Within r2SCAN+rVV10, Ag2ZnSnS4 in I-42m is found to have an electron density-of-states effective mass of 0.15 m₀, a valence-band DOS effective mass of 1.78 m₀, a minimum energy separation to the next conduction band for states near the CBM of 2.09 eV, a minimum directional electron effective mass of 0.14 m₀, an effective electron mass mn* in the direction of largest mass of 0.22 m₀ and an absolute CBM offset between spin channels of 0.00 eV.